Q: What does DFT (LDA) give for monoclinic Cd$_{3}$MgS$_{2}$Te$_{2}$ (Cm)?
A: The cell volume is 448.3 Å³ and the number of formula units Z is 2.

Task: estimate the r²SCAN+rVV10 result for BiInNbTe5 (P3).
Answer: cell volume (64 atoms) 2097 Å³ and volume per atom 32.76 Å³

Task: estimate the DFT-r2SCAN result for rhombohedral SnGa$_{3}$V (R$\bar{3}$m).
Answer: cell volume (hexagonal axes) 300.3 Å³, number of atoms in the cell 15 and volume per atom 20.02 Å³

Q: What does DFT-r2SCAN give for orthorhombic NbPtLaO$_{6}$ (Pna2$_{1}$)?
A: The conventional cell volume (Z = 4) is 464.8 Å³ and the volume per atom is 12.91 Å³.

Q: What does DFT-r2SCAN give for tetragonal SnGa$_{4}$Hg$_{3}$Ac$_{2}$ (P$\bar{4}$m2)?
A: The cell volume is 242.6 Å³ and the number of atoms in the cell is 10.

Task: estimate the DFT-r2SCAN result for Ni4AuAgIn6 (P2/m).
Answer: volume of the conventional unit cell 226.6 Å³, number of atoms in the cell 12 and volume per atom 18.88 Å³

Task: estimate the DFT-HSE06 result for tetragonal ZnRu$_{3}$Hf$_{4}$ (P4/mmm).
Answer: volume of the unit cell 137.2 Å³ and number of formula units Z 1

Task: estimate the PET-OMat-S (machine-learned potential) result for tetragonal ZnFe (P4/mmm).
Answer: unit cell volume 25.31 Å³ and number of formula units Z 1